Computed values

Within r2SCAN+rVV10, AgAlSiTe4 (I-4) is found to have a bulk-to-shear modulus ratio of 1.83, a longitudinal speed of sound of 3.39 km s⁻¹, a shear sound velocity of 1.91 km s⁻¹, an average sound velocity of 2.12 km s⁻¹, a Debye temp. of 203 K and a minimum phonon thermal conductivity of 0.41 W/m-K.
PtSr$_2$ (Fm$\bar{3}$m) was studied in r²SCAN, where its absorption cross section per particle volume (C$_{abs}$/V) for a small sphere immersed in water, 400 to 700 nm equals 43 μm²/μm³ and its absorption cross section per particle volume (C$_{abs}$/V) for a small sphere immersed in water, 700 to 1350 nm equals 5.5 μm²/μm³.